DFT-r2SCAN gives the (0001) surface of Pt6Ga8Ge in R-3 (10.5 Å film) (remark: doubtful) a density of states within about 0.2 eV of the Fermi level of 0.281 states/eV per atom.
DFT-r2SCAN gives Hf2TiC3 in I4/mmm, no. 139 a density of states within about 0.2 eV of the Fermi level of 0.122 states/eV per atom, a shear modulus (Hill average) of 190.9 GPa, a Young's modulus (Hill average) of 457.1 GPa, an elastic constant C11 of 505.8 GPa, an elastic constant C12 of 134.1 GPa and an elastic constant C13 of 113.6 GPa.
r2SCAN+D3(BJ) predicts that SrZn2GeSi in I4mm, no. 107 has a density of states within about 0.2 eV of the Fermi level of 0.166 states/eV per atom.
AM05 predicts that Hf2SeS in Imma has a density of states within about 0.2 eV of the Fermi level of 0.380 states/eV per atom.
WC predicts that MgGa3 in Pm-3m, no. 221 has a density of states within about 0.2 eV of the Fermi level of 0.352 states/eV per atom and a mean Fermi velocity of 12.49 10⁵ m/s.
DFT-r2SCAN gives WAlB4 in P6/mmm, no. 191 a density of states within about 0.2 eV of the Fermi level of 0.329 states/eV per atom.
DFT (LDA) gives Cr2Mn3Al in P4/mmm, no. 123 (at 10 GPa) a density of states within about 0.2 eV of the Fermi level of 0.697 states/eV per atom.
DFT-r2SCAN predicts that RuCu5Pd3 in Imm2, no. 44 has a density of states within about 0.2 eV of the Fermi level of 0.668 states/eV per atom, a spin polarisation near the Fermi level of -48.18 % and a largest spin moment on one atom of 1.869 μB.
DFT-r2SCAN predicts that NiN in F-43m has a density of states within about 0.2 eV of the Fermi level of 0.869 states/eV per atom and a mean Fermi velocity of 5.100 10⁵ m/s.
DFT-r2SCAN predicts that CuAl2 in P2_1/m, no. 11 has a density of states within about 0.2 eV of the Fermi level of 0.274 states/eV per atom, a Drude plasma energy (mean over directions) of 7.674 eV and a resistivity times mean free path, ρλ (mean over directions) of 9.359 10⁻¹⁶ Ω m².
PBEsol+SOC predicts that MnCrP2 in P63/mmc has a density of states within about 0.2 eV of the Fermi level of 0.645 states/eV per atom, a largest spin moment on one atom of 1.284 μB and a largest orbital moment on one atom, in size of 0.012 μB.
DFT-HSE06 gives YSc2Pd3 in P4/mmm, no. 123 a density of states within about 0.2 eV of the Fermi level of 0.490 states/eV per atom.
MS2 gives MoAu2Cu in P4mm, no. 99 a density of states within about 0.2 eV of the Fermi level of 0.533 states/eV per atom.
DFT-PBEsol gives IrPtCuAl6 in P4mm, no. 99 a density of states within about 0.2 eV of the Fermi level of 0.433 states/eV per atom.
rVV10 predicts that Mo4Se3 in R-3m, no. 166 (on the lattice of Bi4Se3) has a density of states within about 0.2 eV of the Fermi level of 0.504 states/eV per atom, a spin polarisation near the Fermi level of 34.52 % and a largest spin moment on one atom of 2.647 μB.
optB88-vdW predicts that VCr2Mn3 in P4/mmm (+2.25% shear strain between [001] and [110]) has a density of states within about 0.2 eV of the Fermi level of 1.357 states/eV per atom.